Calculated properties

1. Fe7Zn in P4/mmm, double counting: fixed, bands: pbesol, kelvin: 600: PBEsol+DMFT at 600 K with a fixed double counting, paramagnetic paramagnet's gap by DMFT 0.0 eV, paramagnet's largest lasting local moment along one axis by DMFT 1.98 μB, largest instantaneous local moment along one axis by DMFT 2.44 μB
2. Zr2VMn3 in P63/mmc, double counting: fixed, bands: r2scan, kelvin: 600: r2SCAN+DMFT at 600 K with a fixed double counting, paramagnetic paramagnet's gap by DMFT 0.0 eV, paramagnet's largest lasting local moment along one axis by DMFT 0.83 μB, largest instantaneous local moment along one axis by DMFT 2.27 μB
3. YZrFe4 in F-43m: r2SCAN+DMFT at 600 K with a fixed double counting, paramagnetic paramagnet's gap by DMFT 0.0 eV
4. MgTi2V2N5 in C2/m, u: 6.3, j: 0.7, double counting: fixed, bands: r2scan, kelvin: 600: r2SCAN+DMFT at 600 K with U = 6.3 eV, J = 0.7 eV and a fixed double counting, paramagnetic paramagnet's gap by DMFT 0.0 eV, paramagnet's largest lasting local moment along one axis by DMFT 0.78 μB, largest instantaneous local moment along one axis by DMFT 1.91 μB
5. Co2PdPtGe2 in P2_1/m: r2SCAN+DMFT at 600 K with a fixed double counting, paramagnetic paramagnet's gap by DMFT 0.0 eV, mass enhancement by DMFT 1.46, electronic heat capacity coefficient γ by DMFT, per formula unit 16.0 mJ/(mol K²), largest instantaneous local moment along one axis by DMFT 1.39 μB, paramagnet's largest lasting local moment along one axis by DMFT 0.31 μB
6. Mg4Co2Pd5Sb4 in P-42m, double counting: fixed, bands: r2scan, kelvin: 600: r2SCAN+DMFT at 600 K with a fixed double counting, paramagnetic paramagnet's gap by DMFT 0.0 eV, paramagnet's largest lasting local moment along one axis by DMFT 1.16 μB, largest instantaneous local moment along one axis by DMFT 1.57 μB
7. Mn5GeB2 in I4/mcm: PBEsol+DMFT at 600 K with a fixed double counting, paramagnetic paramagnet's gap by DMFT 0.0 eV, largest instantaneous local moment along one axis by DMFT 2.51 μB, lasting local moment by DMFT 1.66 μB
8. La2FeSi4 in Amm2, double counting: fixed, kelvin: 600: PBEsol+DMFT at 600 K with a fixed double counting, paramagnetic paramagnet's gap by DMFT 0.0 eV, mass enhancement by DMFT 1.70, electronic heat capacity coefficient γ by DMFT, per formula unit 25.6 mJ/(mol K²), paramagnet's largest lasting local moment along one axis by DMFT 1.00 μB, largest instantaneous local moment along one axis by DMFT 1.90 μB
9. Ca2Pd5Au2Bi in P4/mbm: r2SCAN+DMFT at 600 K with a fixed double counting, paramagnetic paramagnet's gap by DMFT 0.0 eV, mass enhancement by DMFT 1.01, electronic heat capacity coefficient γ by DMFT, per formula unit 5.2 mJ/(mol K²), largest instantaneous local moment along one axis by DMFT 0.54 μB, paramagnet's largest lasting local moment along one axis by DMFT 0.01 μB
10. Ti3CrGaGe3 in P-31m, double counting: fixed, bands: r2scan, kelvin: 600: r2SCAN+DMFT at 600 K with a fixed double counting, paramagnetic paramagnet's gap by DMFT 0.0 eV, mass enhancement by DMFT 1.35, electronic heat capacity coefficient γ by DMFT, per formula unit 25.4 mJ/(mol K²), lasting local moment by DMFT 0.66 μB, instantaneous local moment by DMFT 2.124 μB